Computed values

LaV0.75As0.25O4 in P21/c, statistically disordered mixed crystal by HSE06 → energy gap E_g from the VBM to the CB valley at k ≈ (0.33, 0.11, 0.2) 5.36 eV, band gap to the lowest conduction state at the zone centre (Γ) 5.39 eV
RhCo2 in Fd-3m, (211)-oriented surface by r2SCAN → workfunction 4.63 eV
InAu4Cu8 in Pmm2 by r2SCAN → N_3d(E_F) of Cu in states/(eV·Cu atom) 0.10, N_5d(E_F) of Au in states/(eV·Au atom) 0.097, N_5s(E_F) of In in states/(eV·In atom) 0.087, N_5p(E_F) of In in states/(eV·In atom) 0.44
ordered Cd0.75Zn0.25S in P-43m by r2SCAN (remark: without LO-TO splitting) → ω_max(Γ) 299 cm^-1
FePdMnAl in I4mm, statistically disordered mixed crystal by r2SCAN → average sphere-integrated spin moment magnitude per Fe atom 2.53 Bohr magnetons, average sphere-integrated spin moment magnitude per Pd atom 0.06 Bohr magnetons, average sphere-integrated spin moment magnitude per Mn atom 3.68 Bohr magnetons
Pt5Te4 in P21/c by r2SCAN → K_0 124 GPa
C5H8NO8PSr2 in P-1 by r2SCAN+rVV10 → shear modulus μ 18.4 GPa, E-modulus 45.8 GPa, Poisson's ratio σ 0.24, ρ 2.61 g/cm3, bulk modulus of elasticity 21.4 GPa, universal anisotropy index (5G_V/G_R + K_V/K_R − 6) 3.5
wadsleyite (Mg2SiO4), Si monovacancy by r2SCAN with HSE06 band edges (remark: further charges may be stable) → (+2/+1) level relative to the valence band maximum 0.85 eV, (+2/+1) level's depth below the conduction band minimum 5.78 eV, (+1/0) level relative to the valence band maximum 1.77 eV, (+1/0) level's depth below the conduction band minimum 4.86 eV, (-3/-4) level relative to the valence band maximum 4.24 eV, (-3/-4) level's depth below the conduction band minimum 2.39 eV
AgTeF5 in Pnma by HSE06 → calculated energy band gap 5.34 eV
amorphous Ge30Te43Se27 by r2SCAN+rVV10 (remark: a learned potential made the glass) → electronic dielectric constant 11.7, static permittivity ε_s 22.7
CaF2 in P42/mnm, evaluated at temperature T = 300 K by r2SCAN → lattice thermal conductivity along the a axis within a single 100 nm grain 5.2 W/(m·K), intragrain lattice thermal conductivity along b for a grain size of 100 nm 5.2 W/(m·K), κ_L ∥ c (within one 100 nm grain) 8.3 W/(m·K)
SnAl3IrY3Ge in P-6 by r2SCAN → principal EFG component V_zz at the Y site 2.56 ×10²¹ V/m², EFG asymmetry parameter η at the Y site 0.39, principal EFG component V_zz at the Al site -3.08 ×10²¹ V/m², EFG asymmetry parameter η at the Al site 0.32, magnitude of C_Q(Al) 10.9 MHz, highest ν_NQR(Al) 3.21 MHz